We ran r2SCAN+U on monoclinic CoMn₄O₈ in #12 and found that its vibrational free energy at 50 K is 75 meV per atom, its vibrational free energy at 100 K is 74 meV per atom, its vibrational free energy at 200 K is 68 meV per atom, its vibrational free energy at 298 K is 56 meV per atom, its vibrational free energy at 600 K is -17 meV per atom and its vibrational free energy at 1000 K is -167 meV per atom.
We ran r2SCAN meta-GGA on hexagonal BeO in #176 and found that its vibrational free energy at 50 K is 115 meV per atom, its vibrational free energy at 100 K is 114 meV per atom, its vibrational free energy at 200 K is 112 meV per atom, its vibrational free energy at 298 K is 107 meV per atom, its vibrational free energy at 600 K is 62 meV per atom and its vibrational free energy at 1000 K is -45 meV per atom.
When orthorhombic Y₂GaSbO₇ in #74 is calculated with r2SCAN meta-GGA, the vibrational free energy at 50 K is 67 meV per atom, the vibrational free energy at 100 K is 66 meV per atom, the vibrational free energy at 200 K is 57 meV per atom, the vibrational free energy at 298 K is 42 meV per atom, the vibrational free energy at 600 K is -43 meV per atom and the vibrational free energy at 1000 K is -210 meV per atom.
We ran r2SCAN+rVV10 on tetragonal ordered AgGa₀.₅Al₀.₅Te₂ in #82 and found that its vibrational free energy at 50 K is 23 meV per atom, its vibrational free energy at 100 K is 15 meV per atom, its vibrational free energy at 200 K is -13 meV per atom, its vibrational free energy at 298 K is -52 meV per atom, its vibrational free energy at 600 K is -216 meV per atom and its vibrational free energy at 1000 K is -494 meV per atom.
We ran r2SCAN meta-GGA on monoclinic ordered HgGeAs₀.₅P₁.₅ in #5 and found that its vibrational free energy at 50 K is 35 meV per atom, its vibrational free energy at 100 K is 29 meV per atom, its vibrational free energy at 298 K is -23 meV per atom, its vibrational free energy at 600 K is -160 meV per atom and its vibrational free energy at 1000 K is -400 meV per atom.
When cubic Pd₃In in #221 is calculated with r2SCAN meta-GGA, the vibrational free energy at 50 K is 23 meV per atom, the vibrational free energy at 100 K is 17 meV per atom, the vibrational free energy at 200 K is -6 meV per atom, the vibrational free energy at 298 K is -42 meV per atom, the vibrational free energy at 600 K is -195 meV per atom and the vibrational free energy at 1000 K is -458 meV per atom.
When triclinic Bi₄Ir₂O₁₁ in #2 is calculated with r2SCAN meta-GGA, the vibrational free energy at 50 K is 57 meV per atom, the vibrational free energy at 100 K is 55 meV per atom, the vibrational free energy at 200 K is 42 meV per atom, the vibrational free energy at 298 K is 21 meV per atom, the vibrational free energy at 600 K is -80 meV per atom and the vibrational free energy at 1000 K is -271 meV per atom.
When cubic Zr₆Pt₇Al₁₆ in #225 is calculated with r2SCAN meta-GGA, the vibrational free energy at 50 K is 41 meV per atom, the vibrational free energy at 100 K is 38 meV per atom, the vibrational free energy at 200 K is 23 meV per atom, the vibrational free energy at 298 K is -1 meV per atom, the vibrational free energy at 600 K is -117 meV per atom and the vibrational free energy at 1000 K is -330 meV per atom.